Computed values

With r2SCAN, we obtain for oxovanadium(V) phosphate in #14 a CBM effective mass of 2.60 m0.

With r2SCAN, we obtain for La$_5$As$_2$O$_{10}$Cl in #12 a CBM effective mass of 1.10 m0.

With r2SCAN, we obtain for Ca$_2$LuTaO$_6$ in #14 a CBM effective mass of 1.10 m0.

With r2SCAN, we obtain for In$_3$Al$_2$As$_4$Sb in #44 a CBM effective mass of 0.06 m0.

With r²SCAN+U, we obtain for CoInTeO$_6$ in #149 a CBM effective mass of 0.34 m0.

With r2SCAN, we obtain for Li4PbSnO6 in C2 a CBM effective mass of 0.51 m0.

Calculations on C$_{36}$H$_{42}$Cr in #5 with r²SCAN+rVV10 yield a CBM effective mass of 9.70 m0.

With SCAN, we obtain for RaCa2Sb2 in P-3m1 a CBM effective mass of 0.53 m0.

Calculations on magnesium potassium phosphate in #14 with r2SCAN yield a CBM effective mass of 0.53 m0.

Calculations on SiSn in #82 with LDA yield a CBM effective mass of 0.12 m0.

With r²SCAN+rVV10, we obtain for SrPbSn$_2$Br$_8$ in #10 a CBM effective mass of 0.66 m0.

Calculations on Ba2Pb2Hf3ZrO12 in P-4m2 with SCAN yield a CBM effective mass of 0.38 m0.

Calculations on C$_4$H$_5$BrClN$_3$ in #2 with LDA yield a CBM effective mass of 3.78 m0.

With PBEsol, we obtain for Mg3Se2Te in I-4m2 a CBM effective mass of 0.19 m0.

With r²SCAN+rVV10, we obtain for C9H12INO3 in P21 a CBM effective mass of 6.70 m0.

Calculations on CsNaV$_2$Br$_8$ in #148 with r²SCAN+U+rVV10 yield a CBM effective mass of 11.00 m0.

Calculations on GaAl$_4$P$_4$As in #160 (+3.6% shear deformation between [0001] and [11$\bar{2}$0]) with mBJ yield a CBM effective mass of 0.39 m0.

With r²SCAN+U, we obtain for MnTcO$_4$Cl in #12 a CBM effective mass of 8.60 m0.

With r²SCAN+U, we obtain for CrTiF₆ in C2/m a CBM effective mass of 1.40 m0.

Calculations on CsPuBS$_4$ in #2 with r2SCAN yield a CBM effective mass of 36.00 m0.

Calculations on InGa3AlAs5 in R3m with r²SCAN+D3(BJ) yield a CBM effective mass of 0.06 m0.

With r²SCAN+rVV10, we obtain for K$_2$Pb$_3$Br$_8$ in #12 a CBM effective mass of 0.55 m0.

With HSE06 with spin-orbit coupling where it matters, over all directions, we obtain for aluminium nitride in #216 (carriers: electrons) a CBM effective mass of 0.37 m0.

With r²SCAN+U, we obtain for Rb3Li2UCl9 in P-3m1 a CBM effective mass of 11.00 m0.

Calculations on Zr$_2$Pt$_2$GaBi in #122 (+2% biaxial strain parallel to (110)) with PBEsol yield a CBM effective mass of 0.79 m0.

With r2SCAN, we obtain for CrAlP in #107 a CBM effective mass of 0.63 m0.

With r²SCAN+rVV10, we obtain for CsRb$_2$Sb$_2$Br$_9$ in #164 a CBM effective mass of 0.42 m0.

With r2SCAN, we obtain for Ba$_2$GaO$_3$F in #129 a CBM effective mass of 0.45 m0.

Calculations on CaLa$_2$Cr$_2$Ti$_2$O$_{12}$ in #5 with r²SCAN+U yield a CBM effective mass of 0.87 m0.

Calculations on Hf$_2$GeN$_4$ in #122 with PBEsol yield a CBM effective mass of 0.49 m0.

With r²SCAN+rVV10, we obtain for C11H14Cl2O in P21 a CBM effective mass of 10.00 m0.

Calculations on Ge$_2$SeS in #11 with r²SCAN+rVV10 yield a CBM effective mass of 0.39 m0.